Computed values

We ran HSE06 hybrid DFT on BaAcAgS3 [No. 63] and found that its calculated Eg^dir is 3.14 eV, its calculated band gap including spin-orbit coupling is 2.83 eV and its calculated spin-orbit-corrected direct band-gap energy is 3.14 eV.